Simulation summary

When YPd3H [P63/mmc, hexagonal] is calculated with PBEsol, the unit-cell volume (Z = 2) is 141.4 Å³. When antifluorite Rb2O is calculated with HSE06+D3, the volume of the unit cell (Z = 4) is 287.9 Å³ and the volume per atom is 23.99 Å³. When SnInPSe [P3m1, trigonal] is calculated with r2SCAN+D3(BJ), the cell volume is 111.8 Å³, the number of formula units Z is 1 and the volume per atom is 27.94 Å³. When Sr2STe [R-3m] is calculated with HSE06, the unit-cell volume (hexagonal axes) is 387.1 Å³, the number of formula units Z is 3 and the volume per atom is 32.26 Å³. We ran PBEsol on BaSbAsO6 [P312, trigonal] and found that its unit cell volume (Z = 1) is 131.6 Å³. We ran r2SCAN+rVV10 on RbNbTe3 [Pnna] and found that its unit cell volume is 677.8 Å³ and its number of atoms in the cell is 20. We ran PBE on MgZnO2 [Pmc21] and found that its cell volume is 98.18 Å³ and its number of formula units Z is 2. When LaCuO3 [Pm-3m, cubic] is calculated with MS-PBEl, the cell volume is 57.63 Å³, the number of atoms in the cell is 5 and the volume per atom is 11.53 Å³. We ran HSE06 on monoclinic HfO2 [P21/c] and found that its volume of the unit cell (Z = 4) is 137.5 Å³. When SnSiO4 [P321] is calculated with PBE, the volume of the unit cell is 240.8 Å³, the number of atoms in the cell is 12 and the volume per atom is 20.07 Å³. When Ta6Zn7 [R-3m, rhombohedral] is calculated with r2SCAN, the unit cell volume (hexagonal axes) is 595.1 Å³ and the number of formula units Z is 3. We ran r2SCAN on CoSbS [P213] and found that its unit cell volume is 198.5 Å³, its number of atoms in the cell is 12 and its volume per atom is 16.54 Å³. We ran r2SCAN+rVV10 on LuPd2Ge2 [I4/mmm, tetragonal] and found that its unit cell volume is 175.3 Å³, its number of formula units Z is 2 and its volume per atom is 17.53 Å³. When ZrTi3Si4 [Pm, monoclinic] is calculated with PBEsol, the unit cell volume is 122.0 Å³ and the number of formula units Z is 1. When NbVMoSi [Ama2, orthorhombic] is calculated with PBEsol, the volume of the unit cell (Z = 4) is 229.9 Å³. When Pb2O3 [P21/c, monoclinic] is calculated with PBE, the unit cell volume (20 atoms) is 326.2 Å³ and the volume per atom is 16.31 Å³.